| crystal | symmetry | case | theory | remark | peak relaxation-time-normalized power factor at 300 K [×10¹⁰ W/(m K² s)] | peak relaxation-time-normalized power factor at 600 K [×10¹⁰ W/(m K² s)] | peak relaxation-time-normalized power factor at 900 K [×10¹⁰ W/(m K² s)] |
|---|---|---|---|---|---|---|---|
| BaZnSiO4 | P63 | electrons | HSE06 + spin-orbit coupling | - | 2.8 | 8.8 | 16 |
| AgCuAl2O4 | P-6m2 | holes | r²SCAN + spin-orbit coupling | The undoped crystal's own electrons and holes change the coefficient by 10 μV/K or more up to 10¹⁸ per cm³ at 900 K, and the second set's often at heavier doping and lower temperature too. Those values hang on the gap, and on giving electrons and holes the same relaxation time. r2SCAN usually makes a gap too narrow. HSE06 gives these bands a gap of 2.34 eV | 39 | 52 | 60 |